{"compound": "Tl5AsS4Cl2", "space_group": "Amm2", "method": "r2SCAN+rVV10", "ΔE_hull [meV/atom]": 42, "atomization energy per atom [eV/atom]": 3.09, "ρ [g cm⁻³]": 6.17, "formation energy per atom including spin-orbit coupling [eV/atom]": -0.547}
{"compound": "LiLaCl4", "space_group": "I41/a", "method": "r2SCAN+rVV10", "ΔE_hull [meV/atom]": 23, "atomization energy per atom [eV/atom]": 4.45, "ρ [g cm⁻³]": 3.27}
{"compound": "Pr2SiO4Te", "space_group": "Pbcm", "method": "DFT (r2SCAN)", "remark": "4f levels left out", "ΔE_hull [meV/atom]": 0.0, "ρ [g cm⁻³]": 6.34, "formation energy per atom including spin-orbit coupling [eV/atom]": -3.145, "observed": "Pr2SiO4Te (α, orthorhombic): density = 6.449 g/cm³ (single crystal, calculated from X-ray cell)"}
{"compound": "KCuMnCl6", "space_group": "C2", "method": "r2SCAN+U+rVV10", "ΔE_hull [meV/atom]": 45, "ρ [g cm⁻³]": 2.65}